Calculated properties

CuZr4As (space group P4/mcc)
functional: r2SCAN meta-GGA
Zr-site V_zz: 4.97 ×10²¹ V/m²
η_Q(Zr): 0.27
magnitude of C_Q(Zr): 21.1 MHz
max. NQR freq. (Zr): 6.26 MHz
Cu-site V_zz: 3.36 ×10²¹ V/m²
η_Q(Cu): 0.00

Al2Ba (space group Imma)
functional: r2SCAN meta-GGA
Ba-site V_zz: 10.3 ×10²¹ V/m²
η_Q(Ba): 0.65
magnitude of C_Q(Ba): 58.7 MHz
max. NQR freq. (Ba): 31.4 MHz
Al-site V_zz: -0.33 ×10²¹ V/m²
η_Q(Al): 0.14

francisite-type BiCu3O8Se2Br
functional: r²SCAN+U+rVV10
Br-site V_zz: -10.4 ×10²¹ V/m²
η_Q(Br): 0.14
magnitude of C_Q(Br): 77.3 MHz
max. NQR freq. (Br): 38.8 MHz

As2TeSe6 (space group C2/m)
functional: r²SCAN+rVV10
As-site V_zz: 2.14 ×10²¹ V/m²
η_Q(As): 0.63
magnitude of C_Q(As): 16.1 MHz
max. NQR freq. (As): 8.55 MHz
Te-site V_zz: 7.04 ×10²¹ V/m²
η_Q(Te): 0.15